Calculated properties

At the rev-vdW-DF2 level, VSn4S8Se2 (space group P3m1, no. 156) shows a unit cell volume (15 atoms) of 338.2 Å³.